DFT results

formula; symmetry; system; method; remark; net magnetic moment of the defect with charge 0 [μ_B]; net magnetic moment of the defect with charge -1 [μ_B]
monoclinic ZrO2; P21/c; Hf on Zr's site next to interstitial F; hybrid DFT (HSE06); Hf_Zr–F_i can rearrange into a lower defect; 1; 0